Calculated properties

Calculations on BeGa2O4 (Fd-3m) with r2SCAN, averaged at 300 K yield an average hole effective mass of 3.50 m_0.